Crystal; Space group; Case; Method; Surface ionization energy [eV]
monoclinic Rb₂PuO₂Cl₄; C2/m; (0 0 1) face, terminated by Rb over O, from the bulk band edges; HSE06; 7.22
orthorhombic BaGe₂O₅ (barium digermanate); Cmce; (0 0 1) face; r2SCAN; 5.02